Computed values

Crystal, Space group, Case, lab value, Theory, Remark, Result
Hf2ZnSb3, P-4m2, -, -, r2SCAN meta-GGA, -, density 9.86 g/cm³; energy above competing phases 0 meV/atom; cohesive energy 4.09 eV/atom; states at Fermi level 0.45 per eV per atom
Ta2Se, P4/nmm, -, -, rev-vdW-DF2, -, density 12.92 g/cm³; energy above competing phases -10 meV/atom; states at Fermi level 0.65 per eV per atom
HfSn3S6Se2, C2, -, -, DFT (PBEsol), -, density 5.151 g/cm³; mean distance to the nearest neighbour 2.555 Å; lattice constant a 12.74 Å; lattice constant b 7.352 Å; lattice constant c 7.442 Å; β of the conventional cell 125.1 °
SrRu2O4, P4/mmm, -, -, r2SCAN meta-GGA, -, density 6.15 g/cm³; energy above competing phases 216 meV/atom; cohesive energy 5.18 eV/atom; states at Fermi level 0.16 per eV per atom
InSnSb, Cm, nonmagnetic calculation, -, r2SCAN+rVV10, -, density 5.62 g/cm³; cohesive energy 3.03 eV/atom; states at Fermi level 0.044 per eV per atom
non-crystalline Si0.78B0.22O1.57N0.21, -, -, -, r2SCAN+rVV10, a learned potential made the glass, density 2.210 g/cm³; Young's modulus 70.077 GPa; mean coordination of the cations 3.759; mean bond length 1.595 Å; formation energy -2.604 eV/atom
Mn3Zn5, Cmmm, -, -, r2SCAN+rVV10, -, density 7.36 g/cm³; energy above competing phases 22 meV/atom; cohesive energy 2.44 eV/atom; states at Fermi level 0.40 per eV per atom
Cs2BaSiO4, P213, -, -, r2SCAN meta-GGA, -, density 5.16 g/cm³; energy above competing phases 39 meV/atom; cohesive energy 5.03 eV/atom
Nb2Co2GaBi, I-42d, -, -, HSE06 hybrid DFT, -, density 9.709 g/cm³; mean distance to the nearest neighbour 2.461 Å; lattice constant a 5.846 Å; lattice constant c 11.66 Å; mean distance from the Bi site to its 4 nearest neighbours 2.568 Å
MnCo5Ga4, R-3m, -, -, r2SCAN meta-GGA, -, density 8.94 g/cm³; energy above competing phases 1 meV/atom; cohesive energy 4.03 eV/atom; states at Fermi level 0.58 per eV per atom
non-crystalline TiO2-MgO (molar ratio 51:49), -, -, -, r2SCAN+rVV10, a learned potential made the glass, density 3.59 g/cm³
non-crystalline SiO2-HfO2-PbO (molar ratio 57:29:14), -, -, -, r2SCAN+rVV10, a learned potential made the glass, density 5.06 g/cm³
GeV2O6, P-1, -, -, r2SCAN+U, -, density 4.83 g/cm³; energy above competing phases 61 meV/atom
AlB8, Pm, -, -, r2SCAN meta-GGA, -, density 2.65 g/cm³; energy above competing phases 28 meV/atom; cohesive energy 5.91 eV/atom; states at Fermi level 0.02 per eV per atom
Zn5O4S, P63/mmc, -, -, r2SCAN meta-GGA, -, density 6.42 g/cm³; energy above competing phases 269 meV/atom; cohesive energy 3.40 eV/atom; states at Fermi level 0.05 per eV per atom
Sr3Y2Cu2O5Se2, I4/mmm, -, -, r2SCAN meta-GGA, -, density 5.356 g/cm³; mean distance to the nearest neighbour 2.396 Å; lattice constant a 4.312 Å; lattice constant c 26.87 Å; mean distance from the Y site to its 5 nearest neighbours 2.171 Å
non-crystalline Ge20Se80, -, -, -, r2SCAN+rVV10, a learned potential made the glass, density 4.139 g/cm³; Young's modulus 12.456 GPa; mean coordination 2.400; mean bond length 2.374 Å; formation energy -0.095 eV/atom
Zn2Ge2P3Sb, C2, -, -, HSE06 hybrid DFT, -, density 4.627 g/cm³; mean distance to the nearest neighbour 2.384 Å; lattice constant a 12.37 Å; lattice constant b 5.619 Å; lattice constant c 5.663 Å; β of the conventional cell 116.5 °
AlB3Sb4, R3m, -, -, r2SCAN meta-GGA, -, density 5.463 g/cm³; mean distance to the nearest neighbour 2.323 Å; lattice constant a 3.854 Å; lattice constant c 38.74 Å; mean distance from the Sb site to its first shell of neighbours 2.327 Å
ordered Cd0.6Zn0.4S, I-4m2, -, -, DFT (PBEsol), -, density 4.650 g/cm³; mean distance to the nearest neighbour 2.412 Å; lattice constant a 3.966 Å; lattice constant c 28.53 Å; mean distance from the S site to its 4 nearest neighbours 2.446 Å
ScMg4Hf3Ir8, Pm-3m, -, -, r2SCAN meta-GGA, -, density 14.46 g/cm³; energy above competing phases -8 meV/atom; cohesive energy 6.32 eV/atom; states at Fermi level 0.24 per eV per atom
PbBi7O8Cl8, P4mm, nonmagnetic calculation, -, HSE06+D3, -, density 7.93 g/cm³
ScNi4Si2, P42/mnm, -, -, r2SCAN meta-GGA, -, density 6.39 g/cm³; energy above competing phases 39 meV/atom; cohesive energy 5.22 eV/atom; states at Fermi level 0.79 per eV per atom
non-crystalline Al0.59La0.27Hf0.07Si0.07O0.9N0.44, -, -, -, r2SCAN+rVV10, a learned potential made the glass, density 4.753 g/cm³; Young's modulus 122.862 GPa; mean coordination of the cations 4.969; mean bond length 2.114 Å; formation energy -2.714 eV/atom
non-crystalline Ta2O5-SiO2 (molar ratio 65.3:34.7), -, -, -, r2SCAN+rVV10, a learned potential made the glass, density 6.483 g/cm³; Young's modulus 90.563 GPa; mean coordination of the cations 5.257; mean bond length 1.897 Å; formation energy -3.000 eV/atom
zircon-type HfSiO4, -, -, "density 7 g/cm³ (hafnon, zircon type)", r2SCAN meta-GGA, -, density 6.95 g/cm³; energy above competing phases -40 meV/atom; cohesive energy 7.18 eV/atom
Nb3As4, Cm, -, -, r2SCAN+rVV10, -, density 7.40 g/cm³; energy above competing phases 176 meV/atom; cohesive energy 5.21 eV/atom; states at Fermi level 0.36 per eV per atom
CrTi3C2N2, P-6m2, -, -, r2SCAN meta-GGA, -, density 5.077 g/cm³; mean distance to the nearest neighbour 2.155 Å; lattice constant a 2.986 Å; lattice constant c 10.49 Å; mean distance from the Ti site to its 6 nearest neighbours 2.171 Å
Lu5TlWO12, P1, -, -, r2SCAN meta-GGA, -, density 9.815 g/cm³; mean distance to the nearest neighbour 2.055 Å; lattice constant a 6.266 Å; lattice constant b 6.389 Å; lattice constant c 6.398 Å; mean distance from the Tl site to its 7 nearest neighbours 2.423 Å
ordered SrI0.5Br1.5, P-4m2, -, -, r2SCAN meta-GGA, -, density 4.133 g/cm³; mean distance to the nearest neighbour 3.266 Å; lattice constant a 5.358 Å; lattice constant c 7.584 Å; mean distance from the Sr site to its 8 nearest neighbours 3.283 Å
Sr3ZrSe5, C2/m, -, -, r2SCAN meta-GGA, -, density 4.42 g/cm³; energy above competing phases 45 meV/atom; cohesive energy 4.70 eV/atom
Li5Cu(PO4)2, P21/m, -, -, r2SCAN+U, -, density 2.98 g/cm³; energy above competing phases 14 meV/atom